{"compound": "V4O3F9", "space_group": "P1, #1", "method": "r2SCAN+U shifted to the HSE06 gap", "long-wavelength index of refraction": 1.82, "ε_∞": 3.32, "RI at 589 nm": 1.90, "long-wavelength refractive-index anisotropy": 0.497, "double refraction for 589 nm light": 0.607, "V_d": 10}
{"compound": "Sr2Bi2O5", "space_group": "P2_1/m, #11", "system": "O interstitial, in the growth that favours it most", "method": "r2SCAN with HSE06 band edges", "E_form at the VBM (q = -2) [eV]": 4.96}
{"compound": "2H-WS2", "space_group": "P63/mmc", "system": "Cl on S's site", "method": "r2SCAN+rVV10 with HSE06 band edges", "emission bandwidth at room temperature for hole capture by a center of charge 0 [eV]": 0.32}
{"compound": "ordered CdS0.25Se0.75", "space_group": "Pmm2, #25", "method": "DD-PBE0", "theoretical direct band gap [eV]": 1.633}
{"compound": "MgNiIr2", "space_group": "C2/m, #12", "method": "r²SCAN", "interband ε_2 at 0.5 eV": 78, "interband ε_2 at 0.75 eV": 62, "interband ε_2 at 1 eV": 49, "interband ε_2 at 1.25 eV": 41, "interband ε_2 at 1.5 eV": 37, "interband ε_2 at 2 eV": 22}
{"compound": "Ag2BeGeS4", "space_group": "I-4, #82", "method": "G0W0@r2SCAN, before the exciton", "theoretical G₀W₀ quasiparticle gap (excitonic effects neglected) [eV]": 2.78}
{"compound": "RaAl2Cl8", "space_group": "P2/c, #13", "method": "r2SCAN+rVV10", "mean Bader effective charge Q_B of Ra [e]": 1.68, "mean Bader effective charge Q_B of Al [e]": 2.46, "mean Bader effective charge Q_B of Cl [e]": -0.83}
{"compound": "Ta2RuPtSn2", "space_group": "I-42d, #122", "system": "missing Ta atom", "method": "r2SCAN with HSE06 band edges", "emission bandwidth at room temperature for hole capture by a center of charge -2 [eV]": 0.18}
{"compound": "Ruddlesden-Popper distrontium stannate", "space_group": "I4/mmm, #139", "system": "Al at the Sn position", "method": "HSE06", "remark": "further charges may be stable", "(0/1−) thermodynamic transition level above the valence band edge [eV]": 1.00, "(0/1−) thermodynamic transition level below the conduction band edge [eV]": 3.51}
{"compound": "MgAg2Ga", "space_group": "P6_3/mmc, #194", "method": "r²SCAN", "minimum Ag–Ga interatomic distance [Å]": 2.67, "minimum Mg–Ag interatomic distance [Å]": 2.88}
{"compound": "BaMgAgGa", "space_group": "R3m", "system": "+3.6% uniaxial strain along [0001]", "method": "PBEsol", "electronic density of states near the Fermi level (within about 0.2 eV) [states/eV per atom]": 0.643, "⟨v_F⟩ [10⁵ m/s]": 3.692, "σ (uniaxial, tension positive) [GPa]": 1.613}
{"compound": "Pt2Pd3Si4", "space_group": "P3m1, #156", "system": "at 5 GPa", "method": "HISS", "theoretical bandgap [eV]": 0.00}
{"compound": "Ho2Te5", "space_group": "Cmcm, #63", "method": "r2SCAN+rVV10", "bulk modulus B_0 [GPa]": 52}
{"compound": "C15 LaOs2", "space_group": "Fd-3m, #227", "method": "LDA+SOC", "electronic density of states near the Fermi level (within about 0.4 eV) [states/eV per atom]": 1.126}
{"compound": "amorphous BYO3 on GaN", "method": "r2SCAN with hybrid band edges", "remark": "a learned potential made the glass", "E_v(GaN) - E_v(BYO3) [eV]": 1.342}
{"compound": "ordered In0.25Al0.75P", "space_group": "P-43m, #215", "system": "neutral missing P atom, P-rich", "method": "r²SCAN", "unrelaxed defect formation energy [eV]": 4.69, "ΔM_tot [μB]": 1}
{"compound": "CeFeSb2", "space_group": "C2/m, #12", "method": "r²SCAN", "magnetic moment [μB/atom]": 0.52}
{"compound": "Sc2Ni2Rh4B", "space_group": "I4/mmm, #139", "method": "r²SCAN", "Sc atomic magnetic moment μ(Sc) [μB]": -0.07, "Ni atomic magnetic moment μ(Ni) [μB]": 0.59, "Rh atomic magnetic moment μ(Rh) [μB]": 0.24}
{"compound": "Tl2AgPdF6", "space_group": "I4/m, #87", "method": "HSE06", "theoretical bandgap [eV]": 0.30}
{"compound": "Nb12PtAu3", "space_group": "Pmmm, #47", "method": "r²SCAN", "mean Bader effective charge Q_B of Nb [e]": 0.62, "mean Bader effective charge Q_B of Pt [e]": -2.06, "mean Bader effective charge Q_B of Au [e]": -1.79}
{"compound": "RbBeSnCl5", "space_group": "C2/c, #15", "method": "r2SCAN+rVV10", "hole effective mass m_h* at 3° from [001] [mₑ]": 0.58, "hole effective mass along [010] [mₑ]": 1.8, "m_h at 3° to the (100) plane normal [mₑ]": 3.4}
{"compound": "ordered Cu2In0.5Ga0.5", "space_group": "F-43m, #216", "method": "r²SCAN", "volume [Å3/atom]": 13.8}
{"compound": "Fe5SiB2", "space_group": "I4/mcm", "method": "r²SCAN", "Si atomic magnetic moment μ(Si) [μB]": -0.11, "B atomic magnetic moment μ(B) [μB]": -0.10}
{"compound": "lanthanum(III) tungstate (La2W3O12)", "space_group": "C2/c, #15", "measured": "density = 6570 kg/m³", "method": "r²SCAN", "mass density [g/cm3]": 6.56, "energy relative to competing phases [meV/atom]": -1, "cohesive energy of the solid [eV atom⁻¹]": 6.74}
{"compound": "MgZnGe2O6", "space_group": "C2/c", "method": "r²SCAN", "splitting of the top two valence bands [eV]": 0.00}
{"compound": "YMg4Ag5", "space_group": "P4/mmm, #123", "method": "r²SCAN", "Y 4d PDOS at E_F (states/eV/Y atom)": 0.95, "Ag 4d PDOS at E_F (states/eV/Ag atom)": 0.034}
{"compound": "RbKCd2Cl4Br2", "space_group": "I4/mmm", "method": "PET-MAD-S 1.6 (machine-learned potential)", "VRH shear modulus G [GPa]": 14.55, "Hill-averaged Young's modulus [GPa]": 38.04, "ω_max(Γ) of the simulation cell [cm⁻¹]": 278.7, "Poisson's ratio (Voigt–Reuss–Hill average)": 0.307, "longitudinal wave velocity of the polycrystalline aggregate [km s⁻¹]": 3.795, "polycrystalline transverse sound velocity [km s⁻¹]": 2.001}
{"compound": "LaRu2AsP", "space_group": "I4mm", "method": "HSE06", "remark": "doubtful: it includes the strain energy of another functional's geometry", "ΔE_f [eV atom⁻¹]": -1.11}
{"compound": "FeRh2Pt", "space_group": "P4/mmm, #123", "method": "r²SCAN", "principal EFG component V_zz at the Fe site [×10²¹ V/m²]": -0.73, "EFG asymmetry parameter η at the Fe site": 0.00, "principal EFG component V_zz at the Rh site [×10²¹ V/m²]": 0.85}
{"compound": "RhCu2Sn", "space_group": "C2/m, #12", "method": "HISS", "electronic density of states near the Fermi level (within about 0.4 eV) [states/eV per atom]": 0.375}
{"compound": "caesium lead bromide (CsPbBr3)", "space_group": "R-3c, #167", "system": "+1.5% biaxial strain in the (0001) plane", "method": "ωB97X", "theoretical direct band gap [eV]": 6.641, "elastic strain energy [meV/atom]": 1.692, "mean in-plane stress σ_∥ (positive = tensile) [GPa]": 0.484}
{"compound": "Li3LaSb2", "space_group": "P-3m1", "method": "PBEsol", "remark": "doubtful: the gap is so narrow that the bands may be crossed or inverted", "theoretical direct band gap [eV]": 0.602}